Computed values

La₃BO₃N₂ (#62), C_O, Wyck. 4c, x/a = 0.4, y/b = 0.25, z/c = 0.42 by r2SCAN with HSE06 band edges => no. of unpaired electrons for defect charge +2 0.00, no. of unpaired electrons for defect charge +1 1, no. of unpaired electrons for defect charge 0 0.00, no. of unpaired electrons for defect charge -1 1, no. of unpaired electrons for defect charge -2 0.00
KNa₂O₂H (#107), V_K by r2SCAN with HSE06 band edges (remark: further charges may be stable) => no. of unpaired electrons for defect charge 0 1, no. of unpaired electrons for defect charge -1 0.00